First-principles data

Calculations on a Mo dopant on an As site in quartz-type aluminum orthoarsenate with r2SCAN with HSE06 band edges yield a unpaired electrons (charge +1) of 0.00 and a unpaired electrons (charge 0) of 1.